compound & symmetry & system & functional & molecular-field Néel point (HSE06 fit to ordered spin states) [K] & Curie-Weiss temperature from HSE06 energy mapping [K] & HSE06 spin-wave bandwidth from exchange constants fitted to magnetic orderings [meV] & magnon speed from a fit to HSE06 energies of magnetic configurations [km s⁻¹] \\
\hline
MnSiN$_2$ (manganese silicon nitride) & Pna2$_1$ & transition: Néel & HSE06 fit to orders & 756 & -942 & 80 & 25.8 \\